SnIrLa [P-62m] was studied in r²SCAN, where its shear elastic modulus equals 39.8 GPa, its Poisson's ratio (μ) equals 0.34, its crystal density equals 10.8 g/cc, its K equals 112 GPa, its A^U equals 0.23 and its Pugh's ratio B/G equals 2.82.